r2SCAN+rVV10 predicts that K2PuS4Sb in P2/m has a distance to the convex hull of 27 meV/atom, a cohesive energy of 3.98 eV atom⁻¹, a ρ of 4.52 g/cc and a formation energy per atom including spin-orbit coupling of -1.381 eV atom⁻¹.

r2SCAN+U predicts that Cr2O12W3 in R-3 has a distance to the convex hull of 45 meV/atom and a ρ of 4.86 g/cc.

r2SCAN+U gives Cl9Cs3Na2Np in P-3m1 a distance to the convex hull of 27 meV/atom and a ρ of 3.44 g/cc.

r2SCAN+rVV10 predicts that C14H16N2O2 in C2/c has a distance to the convex hull of 183 meV/atom, a cohesive energy of 4.88 eV atom⁻¹ and a ρ of 1.38 g/cc.

r2SCAN+rVV10 predicts that Na6Se7Sn2 in C2/c has a distance to the convex hull of 17 meV/atom, a cohesive energy of 3.19 eV atom⁻¹, a ρ of 3.75 g/cc and a formation energy per atom including spin-orbit coupling of -1.012 eV atom⁻¹. In the lab, Na6Se7Sn2 (monoclinic) shows a density of 3.71 g/cm³ (single crystal, experimental density).

r2SCAN gives BaCsO4V in Pnma a distance to the convex hull of 0.0 meV/atom, a cohesive energy of 5.54 eV atom⁻¹ and a ρ of 4.97 g/cc.

r2SCAN+rVV10 gives C13H10FNO4S in Pc a distance to the convex hull of 367 meV/atom, a cohesive energy of 5.01 eV atom⁻¹ and a ρ of 1.66 g/cc.

r2SCAN gives RbCON4H in P-1 a distance to the convex hull of 208 meV/atom, a cohesive energy of 4.49 eV atom⁻¹ and a ρ of 2.53 g/cc.